monoclinic PbCdSn2SeS3 (Cm) was studied in LDA, where its electron effective mass equals 0.20 electron masses.

Within r²SCAN, cubic Ba2RhCuZn6 (Fm-3m) is found to have a mean Bader basin volume (Ba) of 27.5 Å³, a mean Bader basin volume (Rh) of 23.2 Å³, a mean Bader basin volume (Cu) of 17.0 Å³ and a mean Bader basin volume (Zn) of 21.2 Å³.

Within r²SCAN+rVV10, monoclinic Ba2(C2HO4)2(C2O4)·2H2O (P2_1/c) is found to have an elastic constant (C44) of 1.3 GPa, an elastic constant (C55) of 8.7 GPa, an elastic constant (C66) of 18.5 GPa, an elastic constant (C15) of -0.3 GPa, an elastic constant (C25) of 0.9 GPa and an elastic constant (C35) of -4.7 GPa.

Si0.95Al0.05O0.07N1.27 glass was studied in r²SCAN+rVV10 (remark: a learned potential made the glass), where its harmonic heat capacity (100 K) equals 0.155 J/(g K), its harmonic heat capacity (150 K) equals 0.305 J/(g K), its harmonic heat capacity (200 K) equals 0.449 J/(g K), its harmonic heat capacity (250 K) equals 0.576 J/(g K), its harmonic heat capacity (300 K) equals 0.684 J/(g K) and its harmonic heat capacity (400 K) equals 0.848 J/(g K).